[r²SCAN] ZnGa2GeN4 (I-42m): volume of the unit cell = 181.4 Å³, number of atoms in the cell = 16